[r²SCAN+U] triclinic Sr6YMn(BO3)6 (P-1), absolute temperature 600 K: phononic part of the thermal conductivity for heat flow along the crystallographic a axis = 1.2 W/(m K), lattice contribution to the b-axis thermal conductivity = 1.2 W/(m K), κ_L,c = 1.1 W/(m K)
[r²SCAN] cubic Ba2Sr6Ir (Fm-3m): Ba 5d PDOS at E_F (states/eV/Ba atom) = 1.18, Sr 4d PDOS at E_F (states/eV/Sr atom) = 0.56, Ir 5d PDOS at E_F (states/eV/Ir atom) = 0.095
[AMSET without the carriers' screening of phonons (r²SCAN's bands fitted to HSE06's, with spin-orbit coupling)] half-Heusler TaCoSn, temperature: 900, bands: hse06, carriers: holes, doping: 19: Seebeck coefficient calculated with AMSET at 900 K and a hole concentration of 10¹⁹ cm⁻³ = 670 uV/K, peak thermoelectric power factor (PF) for holes calculated with AMSET at 900 K = 78.8 μW/(cm K²), AMSET best-axis power factor S²σ at optimal hole doping at 900 K = 78.8 μW/(cm K²), p-type power factor anisotropy at 900 K (AMSET, best-axis peak over worst-axis value at the same doping) = 1.0, p-type zT_max at 900 K for an assumed κ_lat = 3.13
[GW (G0W0@HSE06)] monoclinic NiZr2S4 (Cm): quasiparticle residue at the top of the valence band = 0.72, Z factor at the conduction band edge = 0.75
[PBEsol+U] orthorhombic LaWO4 (Cmmm): DOS near E_F (about ±0.2 eV) = 0.387 states/eV per atom
[r²SCAN+rVV10] cubic HfPtSn (F-43m): calculated bandgap = 1.1 eV
[r²SCAN shifted to the HSE06 gap] monoclinic Rb3Y2PuO6 (C2/m): calculated E_onset − E_g = 0.12 eV, direct absorption onset at α = 10 μm⁻¹ = 5.97 eV, optical absorption coefficient for vertical transitions at a wavelength of 589 nm = 0.00 per μm, η_max of an ideal 0.5 μm thick solar cell (direct transitions only) = 10.5 %
[r²SCAN] tetragonal Ca2CuScO3Se (P4/nmm): volume per atom = 15 Å3/atom
[r²SCAN+rVV10] non-crystalline Al2O3–B2O3–SiO2 (42.3 mol% Al2O3, 20.3 mol% B2O3, 37.4 mol% SiO2) (remark: a learned potential made the glass): harmonic phonon specific heat at 100 K = 0.264 J/g·K, harmonic phonon specific heat at 150 K = 0.428 J/g·K, harmonic phonon specific heat at 200 K = 0.572 J/g·K, harmonic phonon specific heat at 250 K = 0.693 J/g·K, harmonic phonon specific heat at 300 K = 0.794 J/g·K, harmonic phonon specific heat at 400 K = 0.944 J/g·K
[r²SCAN+rVV10] Ba2BiInS5 (Cmc21): compression modulus = 46 GPa
[r²SCAN] TaNb2VN (P4/mmm): electronic DOS at the Fermi energy = 0.41 per eV per atom
[HSE06] rhombohedral Sr4AgF10 (R-3m): calculated bandgap = 1.9 eV
[r²SCAN+rVV10] tetragonal BiOAt (P4/nmm): m_e* (∥ ab) = 0.15 m₀, conduction-band effective mass along c = 3.1 m₀
[HSE06 + SOC] trigonal SrMg2BiSb (P3m1), holes: peak τ-scaled power factor σS²/τ at 300 K = 3.8 ×10¹⁰ W/(m K² s), peak τ-scaled power factor σS²/τ at 600 K = 12 ×10¹⁰ W/(m K² s), peak τ-scaled power factor σS²/τ at 900 K = 21 ×10¹⁰ W/(m K² s)
[r²SCAN+U+rVV10] monoclinic Cu2NpI6 (C2/m): magnetisation μ_0M = 0.10 T, spin polarisation at the Fermi level = 71 %
[r²SCAN] hexagonal SrAuAs (P63/mmc): min. optical phonon freq. at Γ (imag. as negative) = 51.99 1/cm
[r²SCAN+rVV10] triclinic BiPa2S6 (110) surface (P-1): surface energy γ = 0.6 J/m^2
[r²SCAN+rVV10] triclinic C6H8O4 (P-1): calculated minimum direct band gap = 3.420 eV
[r²SCAN] tetragonal Ba2HoCu3O6 (P4/mmm): elastic shear modulus = 48.1 GPa, Young's modulus = 125 GPa, transverse contraction ratio = 0.30, density = 6.89 g/cm^3, bulk modulus = 96.6 GPa, universal anisotropy index (5G_V/G_R + K_V/K_R − 6) = 1.6
[r²SCAN] Sr2Au4Zn2Ga (I4/mmm): worst-axis resistivity scaling figure of merit ρ_0 × λ = 14.1 ×10⁻¹⁶ Ω m²
[r²SCAN] trigonal CoCuSb2 (P-3m1): spin polarisation at the Fermi level = -18 %
[HSE06] tetragonal actinium oxybromide (P4/nmm): ΔE_f = -3.2 eV/atom
[r²SCAN] La3AlO (Pm-3m): maximum zone-centre phonon frequency ω_max of the modelled cell = 352.1 1/cm, ν_VRH = 0.258, polycrystalline longitudinal sound velocity = 4.583 km/s, aggregate shear-wave velocity V_S = 2.616 km/s, Debye temperature Θ_D from the average sound velocity = 294.1 K
[r²SCAN+rVV10] orthorhombic mercury sulfide (Pmmn): average volume of mercury atoms by Bader partitioning = 24.4 Å3, average volume of sulfur atoms by Bader partitioning = 25.9 Å3